Task: estimate the r2SCAN with HSE06's shift result for a-(ZnO)<sub>0.393</sub>(In<sub>2</sub>O<sub>3</sub>)<sub>0.124</sub>(SiO<sub>2</sub>)<sub>0.247</sub>(SnO<sub>2</sub>)<sub>0.236</sub> (remark: a learned potential made the glass).
Answer: refractive index at 633 nm 1.924

Task: estimate the r2SCAN with HSE06's shift result for a-(In<sub>2</sub>O<sub>3</sub>)<sub>0.36</sub>(SnO<sub>2</sub>)<sub>0.529</sub>(Ga<sub>2</sub>O<sub>3</sub>)<sub>0.11</sub> (remark: a learned potential made the glass).
Answer: refractive index at 633 nm 2.098

Q: What does r2SCAN with HSE06's shift give for amorphous Si39N36C25 at 3.017 g/cm³ (remark: a learned potential made the glass; this method failed a lab check: refractive index)?
A: The refractive index at 633 nm is 2.348.